Formula, Symmetry, System, Theory, Remark, Result
TiAsS₄, P2/m, "sheet, 1 ML", rev-vdW-DF2, -, E_f -0.69 eV atom⁻¹
TaNi₄B₂, Cmmm, -, r2SCAN meta-GGA, -, Ta-site Vzz -10.1 ×10²¹ V/m²; Ta-site field-gradient asymmetry parameter 0.17; abs(CQ) for Ta 772 MHz; max. NQR freq. (Ta) 165 MHz; B-site Vzz -0.32 ×10²¹ V/m²; B-site field-gradient asymmetry parameter 0.07
CaPtGeO₆, P3̄1c, -, r2SCAN meta-GGA, -, mean on-site force constant Φii of Ca 102 N/m; mean on-site force constant Φii of Pt 763 N/m; mean on-site force constant Φii of Ge 327 N/m; mean on-site force constant Φii of O 225 N/m
Ag₃Ga₂Al₄, P1̄, -, r2SCAN meta-GGA, -, (ρλ)_max (worst transport axis) 11.1 ×10⁻¹⁶ Ω m²
Sc₃In₂GaN₆, Amm2, -, DFT (PBEsol), without LO-TO splitting, ω_max(Γ) 604 cm^-1
"P63/mmc Ti(0001) on P-3m1 SrZn2As2(0001), fit 2", -, -, r2SCAN+rVV10, -, minimum atom–atom distance between film and substrate 2.57 Å; interface dipole 1.15 eV
NaIn₂PuBr₆, R3, -, r2SCAN+rVV10, -, Pu-projected spin moment magnitude from a calculation with spin-orbit coupling 4.62 μ_B; total spin moment (SOC included) 4.86 μB per formula unit
SrCaLaBiO₆, Pc, -, r2SCAN meta-GGA, -, largest electro-optic tensor element rij 3.97 pm/V; max. electro-optic FOM (n³r) 34.2 pm/V; max. EO figure of merit n³r/εr (εr parallel to the field) 1.63 pm/V
GaGeO3, P-31m, at 600 K, r2SCAN meta-GGA, -, 50% thermal conductivity accumulation frequency at 100 nm grain size 91 cm^-1; 90% thermal conductivity accumulation frequency at 100 nm grain size 215 cm^-1
Sr₄Bi₂O, P2₁/m, electrons, HSE06 + SOC, -, maximum PF/τ at 300 K 0.85 ×10¹⁰ W/(m K² s); maximum PF/τ at 600 K 3.6 ×10¹⁰ W/(m K² s); maximum PF/τ at 900 K 9.7 ×10¹⁰ W/(m K² s)
Er₄Pt₉Al₂₄, P1̄, -, r2SCAN meta-GGA, -, E_f -0.99 eV atom⁻¹
SmBi2O4Cl, P4/mmm, -, r2SCAN meta-GGA, 4f moments left out, total magnetic moment per atom 0.00 μB/atom
Sc₅Rh₆Sn, Cmmm, -, r2SCAN meta-GGA, -, NN Sc–Rh separation 2.76 Å; NN Rh–Sn separation 2.79 Å
TcPt₃O₆, Cmmm, (010) in-plane biaxial strain of +3%, PET-MAD-S 1.6 (machine-learned potential), doubtful: it relaxed to a cell whose proportions differ from the given one's by over 8%, total energy per atom referenced to zero strain 22.59 meV per atom; mean in-plane stress σ∥ (positive = tensile) 10.60 GPa
Th₂Mn₂In, Cmmm, -, r2SCAN meta-GGA, -, shear modulus G 33 GPa; Young's modulus 84 GPa
PbNb2O6, C2/c, temperature: 300, HSE06 hybrid DFT, -, "HSE06 BTE lattice thermal conductivity κL in the best-conducting direction at 300 K 3.37 W/(m K); mean phonon thermal conductivity κph at 300 K for isotopically pure material (Boltzmann transport, HSE06) 2.70 W/(m K); fractional four-phonon scattering rate Γ4/Γ_tot of heat-carrying phonons at 300 K from the HSE06 Boltzmann transport equation (BTE) 9.1 %; MFP below which phonons contribute 50% of κ_lat at 300 K (HSE06, BTE) 10.4 nm; lattice contribution to the a-axis thermal conductivity at 300 K (HSE06 + BTE) 2.43 W/(m K); b-axis lattice thermal conductivity at 300 K (HSE06, phonon BTE) 2.51 W/(m K)"